Compound, Space group, Functional, Remark, Result
Ba4Hf3SnO12, P4/mmm, LDA, -, conventional cell volume (Z = 1) 277.8 Å³; volume per atom 13.89 Å³
KAuO2, Cmcm, PBEsol, -, conventional cell volume (16 atoms) 307.3 Å³; volume per atom 19.21 Å³
PbI2, Fm-3m, r2SCAN, -, conventional cell volume 498.4 Å³; number of atoms in the cell 12; volume per atom 41.53 Å³
ThNiHg, Cmcm, r2SCAN, -, conventional cell volume (Z = 4) 260.5 Å³; volume per atom 21.71 Å³
Rb2PoI6, I4/m, optB88-vdW, -, conventional cell volume 794.5 Å³; number of atoms in the cell 18
Zr2CrFe3, Amm2, r2SCAN, -, conventional cell volume (24 atoms) 368.4 Å³
Ba3Ir2O9, R-3c, r2SCAN+rVV10, -, conventional cell volume (hexagonal axes) 1200 Å³; number of atoms in the cell 84; volume per atom 14.28 Å³
TiNb2Al, P4/mmm, PBE, -, conventional cell volume (Z = 1) 68.61 Å³
SrBi2HfO6, R3, mBEEF, -, conventional cell volume (hexagonal axes) 482.1 Å³; number of formula units Z 3
Cu2MgSn3S8, R-3m, r2SCAN+rVV10, -, conventional cell volume (hexagonal axes) 842.1 Å³; number of formula units Z 3
CsRbLuYO4, Pmm2, r2SCAN, -, conventional cell volume (Z = 2) 277.4 Å³
Hg2SnSe4, I-42m, HSE06, -, conventional cell volume (14 atoms) 424.2 Å³
TiSiN2O, Cc, PBEsol, -, conventional cell volume (20 atoms) 282.3 Å³; volume per atom 14.12 Å³
YNbGe, P4/nmm, PBEsol, -, conventional cell volume (Z = 2) 123.4 Å³
GeTiO3, R-3, PBEsol, -, "conventional cell volume (hexagonal axes, 30 atoms) 420.0 Å³; volume per atom 14.00 Å³"
NiAs-type BaO, -, PBEsol+D3(BJ)+SOC, -, conventional cell volume (Z = 2) 77.09 Å³
delta-TiN, -, PET-OMAD-S (machine-learned potential), -, conventional cell volume (8 atoms) 74.24 Å³
V2AuGa, P4/mmm, revPBE, doubtful, conventional cell volume (4 atoms) 60.16 Å³
TiTa3N6, Cm, r2SCAN, -, conventional cell volume 1695 Å³; number of formula units Z 14; volume per atom 12.11 Å³
LaRu4Sb12, Im-3, r2SCAN, -, conventional cell volume 814.0 Å³; number of atoms in the cell 34
C54 TiSi2, Fddd, SevenNet-l3i5 (machine-learned potential), -, conventional cell volume 340.2 Å³; number of atoms in the cell 24
MgCd3Se4, P-43m, r2SCAN, -, conventional cell volume (8 atoms) 225.4 Å³
KLa4AsTe4, R-3m, r2SCAN, -, conventional cell volume (hexagonal axes) 1051 Å³; number of atoms in the cell 30
Sc5Rh2Ga4, Pbam, r2SCAN, -, conventional cell volume (Z = 2) 398.9 Å³